[r2SCAN meta-GGA] AlAu6Mn (space group I4/mmm, no. 139): shear modulus = 20.1 GPa, Young's modulus of elasticity = 57.6 GPa, Poisson's ratio = 0.43, ρ_calc = 15.6 g/cm^3, bulk modulus = 142 GPa, universal anisotropy = 22